{"compound": "InBiSr2S5", "space_group": "Cmc21", "method": "DD-r2SCANH+SOC", "theoretical band gap [eV]": 2.4}
{"compound": "strontium hafnate (SrHfO3)", "space_group": "Pnma", "method": "r2SCAN meta-GGA", "mean linear thermal expansion (1000 K) [ppm/K]": 9.2, "mean linear thermal expansion (1300 K) [ppm/K]": 9.3}
{"compound": "InPt4Mg3", "space_group": "I4/mmm", "method": "r2SCAN meta-GGA", "interband ε2 (0.5 eV)": 38, "interband ε2 (0.75 eV)": 23, "interband ε2 (1 eV)": 21, "interband ε2 (1.25 eV)": 17, "interband ε2 (1.5 eV)": 15, "interband ε2 (2 eV)": 15}
{"compound": "K2S2O5", "space_group": "P21/m", "system": "(001) in-plane biaxial strain of -2.25%", "method": "HSE06 hybrid DFT", "theoretical smallest direct gap [eV]": 4.985, "energy relative to the unstrained cell [meV/atom]": 2.529, "mean in-plane stress, positive in tension [GPa]": -0.860}
{"compound": "(110)-oriented PbCa3H2 surface", "space_group": "Cmcm", "system": "slab thickness = 13.9 Å", "method": "r2SCAN meta-GGA", "surface energy [J/m2]": 0.9}
{"compound": "gold oxychloride (AuOCl)", "space_group": "R-3", "system": "temp. 300 K", "method": "r2SCAN meta-GGA", "median free path (heat carriers) [nm]": 75, "median speed (heat carriers) [km/s]": 1.9, "median lifetime (heat carriers) [ps]": 31}
{"compound": "tetragonal scheelite bismuth vanadate", "space_group": "I41/a", "system": "uniaxial [001] strain of +1%", "method": "r2SCAN meta-GGA", "lattice constant a [Å]": 5.107, "lattice constant c [Å]": 11.74, "density [g/cm³]": 7.029, "mean distance to the nearest neighbour [Å]": 1.840, "shortest distance from Bi to its first shell of neighbours [Å]": 2.425, "longest distance from Bi to its first shell of neighbours [Å]": 2.491, "lab value": "unstrained BiVO4 (pucherite, Pbcn): density 6.57 g/cm³ (calculated from X-ray cell); unstrained BiVO4 (tetragonal scheelite type, I41/a): a = 5.147, c = 11.722 Å"}
{"compound": "HfCa6S8", "space_group": "Fm-3m", "method": "r2SCAN meta-GGA", "energy above hull [meV/atom]": 0.0, "cohesive energy [eV/atom]": 5.17, "density [g/cm³]": 3.11, "formation energy with spin-orbit coupling [eV/atom]": -2.338}
{"compound": "RuPdAg2F8", "space_group": "P-1", "method": "r2SCAN meta-GGA", "hole mass (at 8° from [1−10]) [m_e]": 4.6, "hole mass (at 9° from the normal to the ab plane) [m_e]": 13}
{"compound": "Be2NaK3F8", "space_group": "P-3m1", "method": "r2SCAN meta-GGA", "field gradient Vzz (Na) [×10²¹ V/m²]": -0.40, "field gradient's asymmetry (Na)": 0.00, "quadrupole coupling size (Na) [MHz]": 0.995, "highest NQR line (Na) [MHz]": 0.497, "field gradient Vzz (Be) [×10²¹ V/m²]": -0.22, "field gradient's asymmetry (Be)": 0.00}
{"compound": "tongbaite (chrome carbide)", "method": "revTPSS", "spin moment of Cr [μB]": 0.00, "spin moment of C [μB]": 0.00}
{"compound": "AgBaP", "space_group": "P63/mmc", "system": "temp. 600 K", "method": "r2SCAN+rVV10", "frequency below which heat is carried (50%) [cm-1]": 57, "frequency below which heat is carried (90%) [cm-1]": 108}
{"compound": "Fe2LiKCl8", "space_group": "C2/m", "method": "HSE06 hybrid DFT", "sizes of the largest moments within atomic spheres (Fe) [μB]": 3.94, "sizes of the largest moments within atomic spheres (Cl) [μB]": 0.15}
{"compound": "Pd2BaP4", "space_group": "I4/mmm", "system": "p-type carriers", "method": "HSE06+SOC", "Seebeck coefficient at 900 K (doping 1e+18 per cm³) [μV/K]": 37, "Seebeck coefficient at 900 K (doping 1e+19 per cm³) [μV/K]": 37, "Seebeck coefficient at 900 K (doping 1e+20 per cm³) [μV/K]": 39, "Seebeck coefficient at 900 K (doping 1e+21 per cm³) [μV/K]": 42}
{"compound": "Nb5Ge", "space_group": "Cmmm", "method": "r2SCAN meta-GGA", "superconducting temperature at other mu star (0.10) [K]": 3.3, "superconducting temperature at other mu star (0.16) [K]": 1.3}
{"compound": "beta-silicon nitride", "system": "hydrogen–titanium defect pair (H(i)–Ti(Si))", "method": "HSE06 hybrid DFT", "remark": "some electrons of Ti_Si–H_i(-3) may be the host's own", "net spin moment (charge -3) [μB]": 0}
{"compound": "ZrGa", "space_group": "I41/amd", "method": "r2SCAN meta-GGA", "shear modulus [GPa]": 82.6, "Young's modulus [GPa]": 202, "Poisson ratio": 0.23, "density [g/cm³]": 6.96, "hydrostatic bulk modulus [GPa]": 123, "universal anisotropy index": 0.52}
{"compound": "RbK2PdF6", "space_group": "P21/c", "method": "r2SCAN meta-GGA", "nearest neighbours (Pd–F) [Å]": 1.96, "nearest neighbours (K–F) [Å]": 2.60, "nearest neighbours (Rb–F) [Å]": 2.69}
{"compound": "C12H20N6O8S2Zn", "space_group": "C2/m", "method": "r2SCAN+rVV10", "quadrupole coupling size (S) [MHz]": 35.6, "highest NQR line (S) [MHz]": 17.8}
{"compound": "InHfMg2", "space_group": "P4/mmm", "method": "PET-OMat-S (machine-learned potential)", "lowest optical phonon at the zone centre (negative if imaginary) [cm⁻¹]": 116.1}
{"compound": "α-YSF", "space_group": "P4/nmm", "system": "Mg on Y's site, in the growth that favours it most", "method": "r2SCAN with HSE06 band edges", "remark": "further charges may be stable", "formation energy with Fermi level in mid gap [eV]": 1.37}
{"compound": "K3Ag3As2", "space_group": "R-3m", "system": "Ag vacancy", "method": "HSE06 hybrid DFT", "remark": "further charges may be stable", "transition level above valence band (+1/-1) [eV]": 0.73, "transition level below conduction band (+1/-1) [eV]": 0.91}
{"compound": "YSi3", "space_group": "I4/mmm", "system": "Bi substituting for Y (12-fold site), 1 in 8", "method": "r2SCAN+D3(BJ)", "remark": "doubtful", "substitution energy [eV]": 4.8}
{"compound": "NbAgK2S4", "space_group": "Fddd", "system": "electron carriers", "method": "r2SCAN+SOC", "Seebeck coefficient at 900 K (doping 1e+18 per cm³) [μV/K]": -783, "Seebeck coefficient at 900 K (doping 1e+19 per cm³) [μV/K]": -585, "Seebeck coefficient at 900 K (doping 1e+20 per cm³) [μV/K]": -386, "Seebeck coefficient at 900 K (doping 1e+21 per cm³) [μV/K]": -188}
{"compound": "GaAlO3", "space_group": "Pna21", "system": "at 600 K", "method": "r2SCAN meta-GGA", "median free path (heat carriers) [nm]": 10, "median speed (heat carriers) [km/s]": 3.9, "median lifetime (heat carriers) [ps]": 2.8}
{"compound": "CaPt2Al2", "space_group": "I4/mmm", "method": "r2SCAN meta-GGA", "permittivity at 633 nm (ε1)": -16, "permittivity at 633 nm (ε2)": 13}
{"compound": "SrAu2GaGe", "space_group": "P4/nmm", "method": "r2SCAN meta-GGA", "remark": "metallic, and in good metals electrons carry most of the heat", "bulk over shear modulus": 2.74, "longitudinal sound speed [km/s]": 3.51, "transverse sound speed [km/s]": 1.74, "mean sound speed [km/s]": 1.95, "Debye temperature [K]": 210, "minimum lattice thermal conductivity [W/(m K)]": 0.51}
{"compound": "MnNi3O4", "space_group": "I4/mmm", "method": "r2SCANh", "theoretical least direct gap [eV]": 2.38, "density [g/cm³]": 6.49, "energy above competing phases [meV/atom]": 19}
{"compound": "defect chalcopyrite HgGa2Se4", "space_group": "I-4", "method": "r2SCAN+rVV10 and r2SCAN", "strongest Raman line [cm-1]": 140, "strongest Raman line percent of area": 59, "strongest Raman line efficiency [×10⁻⁹ per cm per sr]": 4200, "total Raman efficiency [×10⁻⁹ per cm per sr]": 7100, "mean electronic permittivity": 7.60}
{"compound": "InPtNi2", "space_group": "I4/mmm", "method": "r2SCAN meta-GGA", "mean Bader basin volume (Ni) [Å³]": 11.5, "mean Bader basin volume (Pt) [Å³]": 18.6, "mean Bader basin volume (In) [Å³]": 14.0}
{"compound": "SrGeN2O8", "space_group": "C2/m", "method": "DFT (PBEsol)", "mean electron mass [m_e]": 0.64}
{"compound": "Ga2Sr2Si", "space_group": "C2/m", "method": "r2SCAN meta-GGA", "mean Bader charge (Sr) [e]": 1.33, "mean Bader charge (Ga) [e]": -0.80, "mean Bader charge (Si) [e]": -1.06}